fergusonite YNbO4 by PET-OMAD-S (machine-learned potential) -> VRH shear modulus G 64.76 GPa, polycrystalline Young's modulus (Hill) 169.8 GPa, Γ-point frequency of the computational cell's topmost phonon branch 787.3 1/cm, Poisson's ratio (Voigt–Reuss–Hill average) 0.311, longitudinal sound speed in the polycrystalline material 6.481 km s⁻¹, speed of sound (shear waves, polycrystal) 3.392 km s⁻¹